First-principles data

- cubic MgCu$_2$O$_4$ (space group Fd$\bar{3}$m): r²SCAN nearest-neighbour Mg–O distance 1.96 Å, nearest-neighbour Cu–O distance 1.98 Å
- AsP (space group P-3m1): r2SCAN+rVV10 volume-normalised absorption cross-section of a small spherical particle in water over 400–700 nm 3.5 μm²/μm³, volume-normalised absorption cross-section of a small spherical particle in water over 700–1350 nm 0.06 μm²/μm³
- Rb4AuI2Cl (space group P2/m): HISS calculated bandgap 3.97 eV
- orthorhombic Pt$_3$Rb$_2$S$_4$ (space group Fmmm): r2SCAN+rVV10 (remark: without LO-TO splitting) top zone-centre optical mode 392 cm-1
- orthorhombic Ba$_5$Sb$_4$ (space group Cmce), (001) facet, top layer 2 Ba, then Sb, from the bulk band edges: r2SCAN+rVV10 E$_{vac}$ − E$_{VBM}$ 2.32 eV
- tetragonal InPd$_2$Tm$_2$ (space group P4/mbm): r²SCAN resistivity–mean free path product along the worst axis 23.1 ×10⁻¹⁶ Ω m²
- cubic Cu$_4$RhNb (space group F$\bar{4}$3m): GGA-PBEsol minimum optical phonon frequency ω$_{min}$ at the Γ point (imaginary modes negative) 98.14 cm-1, electron-phonon coupling parameter 0.138, electronic mean free path ℓ at 300 K 14.39 nm
- triclinic PdRb$_4$P$_2$S$_8$ (space group P$\bar{1}$): r2SCAN+rVV10 energy above the hull (EAH) 0.0 meV per atom, E$_{coh}$ per atom 3.64 eV per atom, density 3.11 g/cm3
- orthorhombic Rh$_2$La$_5$Ge (space group Fmmm), point defect $\mathrm{Ge_{Rh}}^{0}$, vs. pure elements, 32 atoms/cell: HSE (remark: doubtful: it includes the strain energy of another functional's geometry) formation energy -0.39 eV
- trigonal IrBiYSe$_5$ (space group P$\bar{3}$m1): r2SCAN+rVV10 density 7.27 g/cm3, formation energy ΔE$_{cp}$ relative to the most competing phases 147 meV per atom, E$_{coh}$ per atom 4.33 eV per atom, electronic density of states at the Fermi level N(E$_F$) 0.25 per eV per atom
- tetragonal RuHfSr$_3$O$_7$ (space group I4mm): r²SCAN magnetic moment per atom 0.18 μB per atom
- hexagonal InTi$_4$C$_3$ (space group P6$_3$/mmc): r²SCAN Re(ε) at 633 nm 4.8, imaginary part of the dielectric function at 633 nm 23